- tetragonal K₄Mn₃F₁₂ (I4/mmm, no. 139): DFT (PBE) total spin moment 0.00 μB per formula unit